Computed values

a (110)-oriented Cr2 Fe1 Se4 surface (C2/m) (thickness t = 17.0 Å) was studied in mBEEF, where its total magnetic moment per atom equals 1.14 Bohr magnetons per atom.
Mo2NiIr (Pmm2) was studied in r2SCAN, where its total magnetic moment per atom equals 0.03 Bohr magnetons per atom.
Within optB88-vdW, Hg1 Mn3 S2 Te2 (R3m) (remark: not the ground state) is found to have a total magnetic moment per atom of 1.85 Bohr magnetons per atom.
Co1 La4 Sb1 (P2$_{1}$/m) was studied in r2SCAN, where its total magnetic moment per atom equals 0.00 Bohr magnetons per atom.
FeRhSbO6 (P-31c) was studied in r2SCAN+U, where its total magnetic moment per atom equals 0.11 Bohr magnetons per atom.
Within r2SCAN, Fe3 Ge4 Y2 (Cmce) is found to have a total magnetic moment per atom of 0.00 Bohr magnetons per atom.
YMnGeO5 (P-1) was studied in r2SCAN+U, where its total magnetic moment per atom equals 0.00 Bohr magnetons per atom.
zircon-type YVO$_{4}$ was studied in r2SCANh, where its total magnetic moment per atom equals 0.00 Bohr magnetons per atom.
Ag1 Hg1 I1 S1 (P2$_{1}$2$_{1}$2$_{1}$) was studied in r2SCAN+rVV10, where its total magnetic moment per atom equals 0.00 Bohr magnetons per atom.
Within r2SCAN, Cu1 O8 P2 Sr2 (C2/m) is found to have a total magnetic moment per atom of 0.00 Bohr magnetons per atom.
Within r2SCAN, La5 Pb3 (P6$_{3}$/mcm) is found to have a total magnetic moment per atom of 0.37 Bohr magnetons per atom.
Within r2SCAN, Cr4 Fe5 (I4/mmm) (remark: doubtful: the run may have ended in a false, metastable or unconverged electronic or spin state) is found to have a total magnetic moment per atom of 1.22 Bohr magnetons per atom.